First-principles data

We ran r2SCAN on Zr3N in P6_322 and found that its conventional cell volume (Z = 2) is 146.5 Å³.
We ran B3PW91 on MgPbSe2 in Pmn21 and found that its conventional cell volume is 221.0 Å³ and its number of atoms in the cell is 8.